DFT results

Q: What does r²SCAN give for Sn5Y6 (Ibam)?
A: The energy above hull is 25 meV/atom, the cohesive energy is 4.59 eV/atom, the states at Fermi level is 0.58 per eV per atom, the unenhanced Sommerfeld coefficient is 15.0 mJ/(mol K²), the density is 6.05 g/cm³ and the formation energy with spin-orbit coupling is -0.862 eV/atom.

Q: What does r²SCAN give for Ca3Ga8Pd3 (Immm)?
A: The energy above hull is 16 meV/atom, the cohesive energy is 3.60 eV/atom, the states at Fermi level is 0.28 per eV per atom, the unenhanced Sommerfeld coefficient is 9.4 mJ/(mol K²) and the density is 6.36 g/cm³.